{"formula": "HfZrGe4", "sg": "Amm2", "case": "1:1 superlattice", "xc": "PET-MAD-S 1.6 (machine-learned potential)", "elastic Debye temperature [K]": 354.2}
{"formula": "LaPdSbO6", "sg": "P312", "xc": "DFT-r2SCAN", "highest polar longitudinal frequency [cm-1]": 682}
{"formula": "Y2Ni2Ga", "sg": "Immm", "xc": "DFT-r2SCAN", "resistivity at 300 K [μΩ cm]": 30.0}
{"formula": "MgSb2Te4", "sg": "R-3m", "xc": "r²SCAN+rVV10", "net moment [μB per atom]": 0.00}
{"formula": "cubic LiTl(110) on cubic PbS(110)", "xc": "r²SCAN+rVV10", "shortest distance across [Å]": 2.39, "interface dipole [eV]": -0.101}
{"formula": "LaGaTe3", "sg": "P-1", "xc": "r²SCAN+rVV10", "energy of formation [eV per atom]": -1.08}
{"formula": "Ag2SiSe3", "sg": "Cc", "xc": "r²SCAN + SOC", "undoped Seebeck coefficient (900 K) [μV/K]": -701}
{"formula": "Ca2LaSnO", "sg": "P4/mmm", "xc": "DFT-r2SCAN", "bulk modulus [GPa]": 64}